Calculated properties

Q: What does r²SCAN give for CmPN3 (P2_1, No. 4)?
A: The formation energy E_f calculated with spin–orbit coupling (SOC) is -0.862 eV atom⁻¹ and the DOS(EF) (with SOC) is 0.16 per eV per atom.